Calculated properties

compound  space group  case  theory  remark  result
orthorhombic AsBa$_3$Br$_2$  #71  -  r²SCAN+rVV10  -  imaginary part of the interband dielectric function at 3 eV 3.3; imaginary part of the interband dielectric function at 5 eV 3.2
orthorhombic Al$_2$CaF$_9$K  #20  -  r2SCAN  -  K 3p electron count per atom (filled states) 6.0; centroid of the occupied K 3p PDOS (E$_{VBM}$ = 0) -8.99 eV; Al 3p electron count per atom (filled states) 0.5; centroid of the occupied Al 3p PDOS (E$_{VBM}$ = 0) -3.18 eV; F 2p electron count per atom (filled states) 5.7; centroid of the occupied F 2p PDOS (E$_{VBM}$ = 0) -1.58 eV
cubic Cu$_4$InSb  #216  -  r2SCAN  -  stiffness matrix element C$_{11}$ 124 GPa; stiffness matrix element C$_{12}$ 101 GPa; stiffness matrix element C$_{44}$ 42.5 GPa
Na$_2$HgO$_2$ (110) on GeS (100)  -  -  r²SCAN+rVV10  -  work of separation 0.441 J m-2; shortest film–substrate distance 1.99 Å; potential step due to the interface dipole -1.35 eV
monoclinic C$_8$H$_{12}$N$_2$O$_6$  #4  -  r²SCAN+rVV10  -  CBM effective mass 3.40 m_0
monoclinic Bi$_2$DyS$_6$Tl$_3$  #12  -  r²SCAN+rVV10  -  m*$_{DOS}$ (electrons) 0.39 m_0; conduction-band effective DOS at 300 K 6.1e+18 cm⁻³; energy offset of the second conduction band from the first 0.95 eV; effective mass (holes) 0.83 m_0; hole DOS mass m$_{dh}$ 0.88 m_0; 300 K effective density of valence-band states N$_V$ 2.1e+19 cm⁻³
triclinic Bi$_2$CrO$_6$Zn  #1  -  r²SCAN+U  -  atomic volume 13 Å³/atom
orthorhombic F$_7$HfMnRb  #63  -  r²SCAN+U  -  magnitude of the Mn spin magnetic moment with spin-orbit coupling 4.31 μ_B
trigonal Er₂O₂CN₂  #164  -  r2SCAN  -  electric field gradient V$_{zz}$ at N 1.55 ×10²¹ V/m²; nitrogen electric field gradient (EFG) asymmetry parameter 0.00; magnitude of e²qQ/h at the N site 0.765 MHz; highest N NQR frequency 0.573 MHz
trigonal ClH$_2$I$_3$Lu$_2$  #156  -  rVV10  -  elastic stiffness constant C$_{33}$ 37.59 GPa; elastic stiffness constant C$_{44}$ 7.26 GPa; highest Γ-point phonon frequency of the simulation cell 985.3 cm-1; Poisson's ratio (Voigt–Reuss–Hill average) 0.269
orthorhombic BaF$_4$Zn  #36  point defect V$_\text{F}$, 4a (0, 0.47, 0.36), allowed μ$_i$ giving the lowest defect ΔH$_f$  r²SCAN with HSE06 band edges  -  midgap formation energy -0.19 eV
tetragonal NaS$_2$Y  #141  -  r2SCAN  -  min. optical phonon freq. at Γ (imag. as negative) 98.71 cm-1; ⟨ε$_∞$⟩ 5.101; static refractive index n(0) averaged over directions 2.259; Δn (n$_e$ − n$_o$) -0.040
monoclinic N$_6$Na$_3$ScU$_2$  #12  -  r²SCAN+SOC  -  spin-splitting energy ΔE (VB) 0.00 meV; coefficient α of the SOC-induced valence-band spin splitting 0.00 eV Å; spin-orbit-induced spin splitting in the conduction band 0.00 meV; CB spin-splitting coefficient α 0.00 eV Å
La4GeS2  Cmcm  -  r²SCAN+rVV10  -  closest La–S contact distance 2.85 Å; closest La–Ge contact distance 3.04 Å
GdScO3  P21/m  -  HSE06  -  magnetic moment per atom 1.4 Bohr magnetons per atom
Co8B  Fm-3m  (311) surface  r2SCAN  -  surface formation energy 2.2 J m-2
monoclinic BiSbTe$_3$  #11  -  r²SCAN+rVV10  -  incompressibility 27 GPa
rhombohedral C$_2$CaNiO$_6$  #148  -  GW (G0W0 from r²SCAN)  -  theoretical direct gap E$_g$^dir 5.91 eV; theoretical band gap including spin-orbit coupling 5.84 eV; absolute energy difference between the majority- and minority-spin VBMs 0.27 eV; energy separation between the spin-up and spin-down conduction band minima 1.17 eV; quasiparticle weight at the valence band maximum 0.71; Z$_{CBM}$ 0.71
orthorhombic C$_2$ReTb$_2$  #62  -  r2SCAN  -  electric field gradient V$_{zz}$ at Re -44.8 ×10²¹ V/m²; rhenium electric field gradient (EFG) asymmetry parameter 0.76; magnitude of e²qQ/h at the Re site 2100 MHz; highest Re NQR frequency 578 MHz
orthorhombic GaIr$_2$SnSr  #67  point defect Pb$_\text{Sn}$, on 1 of 6 sublattice sites  HSE06  -  density of states N(E) averaged over approximately E$_F$ ± 0.4 eV 0.337 states/eV per atom
tetragonal CdFPSr  #129  -  r²SCAN shifted to the HSE06 gap  -  static refractive index n(0) 2.65; high-frequency relative permittivity 7.01; n at 589 nm 3.05; long-wavelength Δn 0.156; birefringence Δn at 589 nm 0.405; E$_{onset}$ (direct absorption, α = 1/μm) 2.05 eV
rhombohedral AcNaTe$_2$  #166  -  HSE06  -  theoretical direct gap E$_g$^dir 2.93 eV; theoretical band gap including spin-orbit coupling 2.00 eV; theoretical direct band gap with SOC 2.66 eV
AuI (001) on CuInSe$_2$ (110)  -  -  r²SCAN+rVV10  -  work of separation 0.191 J m-2; shortest film–substrate distance 3.46 Å; potential step due to the interface dipole -0.0972 eV
tetragonal NV$_2$Zr  #129  same cell size and shape as ZrTa$_2$N  r2SCAN  doubtful  electrical resistivity at 300 K 265 uOhm cm
tetragonal AsCaLi  #129  -  PBEsol  -  CBM effective mass 0.20 m_0
Ta3VGa2C2  P3m1  -  r2SCAN  -  closest V–C contact distance 2.05 Å; closest Ta–C contact distance 2.17 Å; closest V–Ga contact distance 2.69 Å; closest Ta–Ga contact distance 2.80 Å
Fe3PtP8  P2/m  -  HSE06  -  theoretical band gap 0.0 eV
LaMnCoSi2  I-4m2  -  r2SCAN  -  relative change in magnetic moment per unit volumetric strain, (dM/M)/(dV/V) 1.38; bulk modulus −V(∂P/∂V) 97.5 GPa
monoclinic GaInO$_4$Zn  #10  V$_\text{O}$–Mg$_\text{Zn}$ center, ordered alloy structure  HSE06  -  pairing energy (E$_F$ at the VBM, positive means attraction) -0.38 eV; pairing energy (E$_F$ at midgap, positive means attraction) -0.38 eV; pairing energy (E$_F$ at the CBM, positive means attraction) -0.42 eV; pairing energy (neutral pair from neutral constituents, positive means attraction) -0.42 eV
monoclinic AlMoO$_3$  #11  -  r²SCAN+U  -  average frequency weighted by the Al partial VDOS 444 cm-1; average frequency weighted by the Mo partial VDOS 221 cm-1; average frequency weighted by the O partial VDOS 488 cm-1
Rb3Y3HfSe8  R-3m  -  r²SCAN+rVV10  -  energy offset between the first and second valence bands 0.00 eV
cubic La$_2$O$_3$  -  point defect Cl$_\text{O}$, defect formation energy minimized over growth conditions  r²SCAN with HSE06 band edges  further charges may be stable  midgap formation energy -0.14 eV